First-principles data

ZnGaInO₄ (R3m, rhombohedral) (applied [112̄0]–[11̄00] shear of +4.5%) was studied in GGA-PBEsol, where its mean electron mass equals 0.19 m_e. In the lab, unstrained ZnGaInO4 (amorphous) shows an electron mass of 0.34 m_e.

SrTi(AsO4)2 (P-3) was studied in r²SCAN shifted to the HSE06 gap, where its onset of direct absorption at 1 per μm equals 4.52 eV, its calculated onset above band gap equals 0.21 eV, its onset of direct absorption at 10 per μm equals 4.81 eV, its direct absorption at 589 nm equals 0.00 per μm and its efficiency of an ideal solar cell 0.5 μm thick by direct absorption equals 0.0 %.

Co₂VO₇P (Cm, monoclinic) was studied in HSE, where its electronic permittivity equals 3.99, its refractive index equals 2.00, its birefringence equals 0.058, its reflectance below the gap equals 0.111 and its electronic polarisability equals 14.9 Å³ per formula unit.

Within r²SCAN, CdPdLi₄ (Cmcm, orthorhombic) is found to have a width of hyperbolic range of 0.00 eV and a mean interband ε2 from 800 to 2500 nm of 21.

SnInCsI₄ (I4mm, tetragonal) was studied in r²SCAN+rVV10, where its energy above hull equals 99 meV/atom, its cohesive energy equals 2.63 eV/atom, its density equals 4.31 g/cm³ and its formation energy with spin-orbit coupling equals -0.797 eV/atom.

Ta₂SiC (P6₃/mmc, hexagonal) was studied in r²SCAN, where its reflectance (450 nm) equals 48 %, its reflectance (550 nm) equals 62 %, its reflectance (633 nm) equals 60 % and its reflectance (650 nm) equals 58 %.

The (121) surface of GdGaO3 (Pnma) was studied in r²SCAN, where its surface ionization energy equals 6.50 eV.

Within r²SCAN, AgMgLa (P6̄2m, hexagonal) is found to have an energy of formation of -0.27 eV/atom.

Ag₃N₅O₆ (Cmc2₁, orthorhombic) was studied in r²SCAN shifted to the HSE06 gap, where its onset of direct absorption at 1 per μm equals 3.65 eV, its calculated onset above band gap equals 0.08 eV, its onset of direct absorption at 10 per μm equals 4.17 eV, its direct absorption at 589 nm equals 0.00 per μm and its efficiency of an ideal solar cell 0.5 μm thick by direct absorption equals 0.8 %.

HgRuBr6 (C2/m) was studied in r²SCAN+rVV10 shifted to the HSE06 gap, where its calculated onset above band gap equals 0.16 eV, its onset of direct absorption at 10 per μm equals 1.87 eV, its direct absorption at 589 nm equals 30 per μm and its efficiency of an ideal solar cell 0.5 μm thick by direct absorption equals 26.8 %.

Within r²SCAN + SOC, Be₃MgRbF₉ (P6̄c2, hexagonal) is found to have a valence spin splitting of 13 meV and a conduction spin splitting of 0.00 meV.

La6Ge3SeS2 (C2/m) was studied in r²SCAN+rVV10, where its elastic constant (C46) equals -11.0 GPa.

Within r²SCAN, ZnNi₅Sb (P4/mmm, tetragonal) is found to have an electrons per atom (filled shells, Sb 5p) of 3.6 and a band centre from the Fermi level (filled shells, Sb 5p) of -4.20 eV.

YLaSbAs (R3m, rhombohedral) was studied in r²SCAN+rVV10, where its shear modulus equals 41.7 GPa, its Young's modulus equals 104 GPa, its Poisson ratio equals 0.25, its density equals 5.99 g/cm³, its hydrostatic bulk modulus equals 68.4 GPa and its universal anisotropy index equals 0.99.

VPt9Sn2 (P4/mmm) was studied in r²SCAN, where its plasma frequency equals 2.51 eV, its rms Fermi velocity equals 2.99 ×10⁵ m/s, its resistivity times mean free path equals 25.5 ×10⁻¹⁶ Ω m², its lowest plasma frequency equals 1.98 eV, its highest plasma frequency equals 2.74 eV and its resistivity times mean free path along best axis equals 22.0 ×10⁻¹⁶ Ω m².

Within r²SCAN, Zn₂FeHf (Fm3̄m, cubic) is found to have an energy of formation of -0.08 eV/atom.